Calculated properties

Crystal	Space group	Method	Remark	Piezoelectric stress constant (e15) [C/m²]	Piezoelectric stress constant (e24) [C/m²]	Piezoelectric stress constant (e31) [C/m²]	Piezoelectric stress constant (e32) [C/m²]	Piezoelectric stress constant (e33) [C/m²]
Ba(ClO3)2	Fdd2	r²SCAN	signs depend on the cell's orientation	-0.24	0.02	0.14	-0.08	-0.06